r²SCAN predicts that monoclinic CoRh<sub>6</sub>Pd (C2/m) has an energy above hull of 53 meV/atom, a cohesive energy of 5.14 eV/atom, a states at Fermi level of 1.15 per eV per atom, an unenhanced Sommerfeld coefficient of 21.60 mJ/(mol K²) and a density of 11.94 g/cm³.

r²SCAN gives LaYRu4 (R3m) an energy above hull of 77 meV/atom, a cohesive energy of 5.70 eV/atom, a states at Fermi level of 1.02 per eV per atom, an unenhanced Sommerfeld coefficient of 14.40 mJ/(mol K²) and a density of 9.52 g/cm³.

r²SCAN predicts that Rb5Np2O8(O2)2 (C2/m) has an energy above hull of 137 meV/atom, a cohesive energy of 4.46 eV/atom, a states at Fermi level of 0.35 per eV per atom, an unenhanced Sommerfeld coefficient of 15.6 mJ/(mol K²), a density of 4.83 g/cm³ and a formation energy with spin-orbit coupling of -2.046 eV/atom.

r²SCAN gives trigonal Mg<sub>3</sub>Zn<sub>8</sub>Sn (P3m1) an energy above hull of 56 meV/atom, a cohesive energy of 1.75 eV/atom, a states at Fermi level of 0.24 per eV per atom, an unenhanced Sommerfeld coefficient of 6.8 mJ/(mol K²), a density of 5.93 g/cm³ and a formation energy with spin-orbit coupling of -0.070 eV/atom.

When Cu2O (Pn-3m) is measured, the cohesive energy is 3.7721 eV per atom (0 K). When Cu2O (phase not stated) is measured, the density is 6 g/cm³ (cubic crystals). r²SCAN predicts that monoclinic Cu<sub>2</sub>O (P2<sub>1</sub>/m) has an energy above hull of 162 meV/atom, a cohesive energy of 3.89 eV/atom, a states at Fermi level of 0.014 per eV per atom, an unenhanced Sommerfeld coefficient of 0.09 mJ/(mol K²) and a density of 6.35 g/cm³.

r²SCAN predicts that tetragonal Zr<sub>2</sub>VAlN (P4/mmm) has an energy above hull of 115 meV/atom, a cohesive energy of 5.81 eV/atom, a states at Fermi level of 0.74 per eV per atom, an unenhanced Sommerfeld coefficient of 8.75 mJ/(mol K²) and a density of 5.77 g/cm³.

r²SCAN predicts that tetragonal La<sub>2</sub>FePt<sub>3</sub>Si<sub>4</sub> (P-4m2) has an energy above hull of 7 meV/atom, a cohesive energy of 5.86 eV/atom, a states at Fermi level of 0.40 per eV per atom, an unenhanced Sommerfeld coefficient of 9.5 mJ/(mol K²), a density of 9.48 g/cm³ and a formation energy with spin-orbit coupling of -1.032 eV/atom.

r²SCAN gives orthorhombic Gd<sub>2</sub>Ir<sub>3</sub>Al<sub>9</sub> (Cmcm) an energy above hull of 0.0 meV/atom, a cohesive energy of 5.33 eV/atom, a states at Fermi level of 0.31 per eV per atom, an unenhanced Sommerfeld coefficient of 10.1 mJ/(mol K²), a density of 8.07 g/cm³ and a formation energy with spin-orbit coupling of -0.918 eV/atom.